Calculated properties

[r2SCAN] PdCu₂Ag (P4/mmm, no. 123): modulus of rigidity = 45.0 GPa, Young's modulus (Y) = 123 GPa, lateral contraction ratio ν = 0.36, ρ = 10.3 g/cm3, K = 149 GPa, elastic anisotropy index Aᵁ = 3.2
[the RPA on formation and cohesion (on r²SCAN's orbitals)] Ti3CuO (Cmcm): RPA atomization energy per atom = 5.09 eV/atom
[PBEsol] Y2NiGa (P4/mmm): ρ = 6.263 g/cm3, mean nearest-neighbour (NN) spacing = 2.942 Å, length of lattice vector a = 3.403 Å, lattice constant c = 7.013 Å, mean Ga-site bond distance (CN = 14) = 3.218 Å
[HSE06 + SOC] ZnAl2B28 (P1), holes: absolute Seebeck coefficient S(T = 300 K) at doping level N = 1e+18 cm⁻³ = 574 μV K⁻¹, absolute Seebeck coefficient S(T = 300 K) at doping level N = 1e+19 cm⁻³ = 376 μV K⁻¹, absolute Seebeck coefficient S(T = 300 K) at doping level N = 1e+20 cm⁻³ = 189 μV K⁻¹, absolute Seebeck coefficient S(T = 300 K) at doping level N = 1e+21 cm⁻³ = 53 μV K⁻¹
[PBEsol] Si₃BC₃N (R3m, no. 160): ρ = 3.17 g/cm3, formation energy with respect to competing phases = 171 meV per atom
[r2SCAN] NaTbSiS₄ (P2₁/m, no. 11): distance between the nearest silicon and sulfur atoms = 2.09 Å, distance between the nearest terbium and sulfur atoms = 2.74 Å, distance between the nearest sodium and sulfur atoms = 2.88 Å
[PBEsol] TaAg₂Cu₃ (P4mm, no. 99), P = 8 GPa: near-Fermi-level density of states (DOS, window half-width ≈ 0.2 eV) = 0.493 states/eV per atom
[r²SCAN+U] CoF₃ (cobaltic fluoride) (I4/mcm, no. 140): spacing between the uppermost valence band and the next one of like spin = 0.00 eV
[r²SCAN with HSE06 band edges] Cd₂ZnS₃ (Imm2, no. 44), point defect S_Zn: ε(-/2-) − Ev = 1.85 eV, Ec − ε(-/2-) = 0.51 eV
[rVV10] ScGeSe₃ (Cmc2₁, no. 36), -0.5% equibiaxial strain in (010): frequency of the lowest Γ-point optical mode (negative values denote imaginary frequencies) = 28.70 1/cm
[r²SCAN+rVV10] CH3KN2O (Pbca): rms displacement of O along the a axis at 298 K = 0.122 Å, root-mean-square displacement of oxygen atoms along b at 298 K = 0.172 Å, root mean square atomic displacement (O, ∥ c, 298 K) = 0.135 Å, rms displacement of N along the a axis at 298 K = 0.145 Å, root-mean-square displacement of nitrogen atoms along b at 298 K = 0.155 Å, root mean square atomic displacement (N, ∥ c, 298 K) = 0.136 Å
[r²SCAN+rVV10] C₁₂H₈CoN₁₀ (C2/m, no. 12) (remark: has imaginary modes; without LO-TO splitting): maximum zone-center phonon frequency (no LO-TO splitting) = 3252 1/cm
[r2SCAN] ordered MnGa₀.₅Al₀.₅ (Pmmm, no. 47): ε2^inter(3 eV) = 15, ε2^inter(5 eV) = 9.0
[r2SCAN] YMgCo2Ni2 (Imm2): enthalpy of formation = -0.2 eV/atom
[r²SCAN+rVV10] Sr₂AgSb (Fm-3m, no. 225): conduction-band density-of-states effective mass = 1.2 m₀, effective density of states in the conduction band at 300 K = 3.4e+19 cm^-3, energy of the next conduction band above the lowest one = 0.71 eV, hole eff. mass = 0.11 m₀, hole density-of-states effective mass = 0.62 m₀, valence band effective density of states Nv at 300 K = 1.2e+19 cm^-3
[HSE06] La₂IBr₂ (C2/m, no. 12): calculated energy gap = 0.0 eV
[r²SCAN+SOC] La₂PdIrIn₄ (Amm2, no. 38) (remark: doubtful: it includes the strain energy of another functional's geometry): enthalpy of formation = -0.7 eV/atom
[r2SCAN] ThNiSi (I4₁md, no. 109): N_6d(EF) of Th in states/(eV·Th atom) = 0.93, N_5f(EF) of Th in states/(eV·Th atom) = 0.24, N_3d(EF) of Ni in states/(eV·Ni atom) = 0.46, N_3p(EF) of Si in states/(eV·Si atom) = 0.41
[HSE06] Mg2NbPd3 (P4/mmm), -1% biaxial strain in the (100) plane: frequency of the lowest Γ-point optical mode (negative values denote imaginary frequencies) = 85.12 1/cm
[r2SCAN] 1T-titanium(IV) telluride: net spin moment = 0.0 μB per atom
[r²SCAN+rVV10] AgAuC₄S₄O₁₂F₁₂ (C2/c, no. 15): sulfur 3p occupation number per atom = 1.4, occupied S 3p band center relative to the valence band maximum = -7.18 eV, oxygen 2p occupation number per atom = 4.8, occupied O 2p band center relative to the valence band maximum = -4.28 eV, fluorine 2p occupation number per atom = 5.1, occupied F 2p band center relative to the valence band maximum = -6.33 eV
[optPBE-vdW] HfTiCu2Ge4 (P4mm), neutral Ti vacancy, 32-atom cell: near-Fermi-level density of states (DOS, window half-width ≈ 0.4 eV) = 0.421 states/eV per atom
[HSE06] ordered Hf₀.₅Zr₀.₅NiSi₂ (P4mm, no. 99), P = 2 GPa: average volume per atom = 15 A^3/atom
[r²SCAN with HSE06 band edges] AgAlS₂ (silver thioaluminate) (P3m1, no. 156), point defect Vac_S, on the 1c lattice site with fractional coordinates 2/3, 1/3, 0.26 (remark: further charges may be stable; The perfect crystal gains by a distortion that a defect or a carrier set off in another calculation, so it is probably unstable at 0 K, and these numbers are for the undistorted form): ε(2+/0) − Ev = 1.73 eV, Ec − ε(2+/0) = 1.11 eV
[r2SCAN] Ti₃CPN (P-3m1, no. 164): titanium 3d occupation number per atom = 2.7, mean energy of the filled titanium 3d states measured from the Fermi level = -3.25 eV, carbon 2p occupation number per atom = 3.4, mean energy of the filled carbon 2p states measured from the Fermi level = -3.37 eV, phosphorus 3p occupation number per atom = 3.7, mean energy of the filled phosphorus 3p states measured from the Fermi level = -3.76 eV
[r2SCAN] cubic strontium disilicide: avg. Bader charge (Sr) = 1.38 e, avg. Bader charge (Si) = -0.69 e
[r2SCAN] Hf2FeCoRh2Al2 (P-4m2): electronic density of states N(EF) with SO coupling = 0.16 per eV per atom, atomisation energy per atom including spin-orbit effects = 5.62 eV/atom
[r2SCAN] Na₃Ce₂NpS₆ (C2/m, no. 12): size of the spin moment per cerium atom with spin-orbit interaction included = 1.01 μB, size of the spin moment per neptunium atom with spin-orbit interaction included = 3.47 μB, net spin moment μS from a spin-orbit calculation = 5.86 μB per formula unit
[r2SCAN] Ti₂Ir₂BiAs (Pm, no. 6): bismuth 6p occupation number per atom = 3.6, occupied Bi 6p band center relative to the valence band maximum = -3.70 eV, arsenic 4s occupation number per atom = 1.6, occupied As 4s band center relative to the valence band maximum = -11.85 eV, arsenic 4p occupation number per atom = 3.7, occupied As 4p band center relative to the valence band maximum = -4.13 eV
[r2SCAN] Ti₅Os₄Be (P4/mmm, no. 123): D(EF) = 0.15 per eV per atom
[r²SCAN+rVV10] alpha-stannous selenide (Pnma, no. 62), at a temperature of 300 K: median speed of heat-carrying phonons along the highest-κ direction = 1.2 km/s, median heat-carrier lifetime in the most thermally conductive direction = 9.2 ps
[r2SCAN] Fe3Ni (I4/mmm), Au substituting for Ni, 1 in 9: total spin magnetic moment of the cell = 82.34 μB, largest atomic spin magnetic moment = 3.052 μB